- In1 Li3 [I4/mmm]: HSE06 hybrid DFT cell volume 146.6 Å³, number of formula units Z 2, volume per atom 18.32 Å³
- Cd1 O4 Pb1 Zn1 [Imma]: r2SCAN meta-GGA unit cell volume 377.2 Å³, number of formula units Z 4
- Na1 O6 Pb1 Ti2 [C2/c]: r2SCAN meta-GGA unit cell volume (40 atoms) 600.8 Å³, volume per atom 15.02 Å³
- Ge1 O4 Si1 [P222₁]: HSE06 hybrid DFT volume of the conventional unit cell 190.1 Å³, number of formula units Z 2
- Ba1 Cs2 F7 Na2 [C2/m]: r2SCAN meta-GGA cell volume V (24 atoms) 436.6 Å³
- wurtzite aluminum antimonide [P6₃mc]: DFT (PBEsol) unit cell volume (Z = 2) 117.3 Å³
- S4 Se1 Zn5 [I4̄m2]: r2SCAN+rVV10 unit cell volume 399.8 Å³, number of formula units Z 2
- Ga32 O47 Se1 [C2]: B3LYP unit cell volume (Z = 2) 1622 Å³
- Ge7 Si1 Zr4 [Cm]: r2SCAN meta-GGA conventional cell volume 433.4 Å³, number of formula units Z 2, volume per atom 18.06 Å³
- As1 Ba1 Na1 [P6₃/mmc]: HSE06 hybrid DFT cell volume V 181.8 Å³, number of formula units Z 2
- Na3SmBr6 [R-3]: MACE-MPA-0 (machine-learned potential) cell volume V (hexagonal axes) 1013 Å³, number of formula units Z 3
- In2PSb [Pmn21]: DFT (PBE) unit cell volume (8 atoms) 249.0 Å³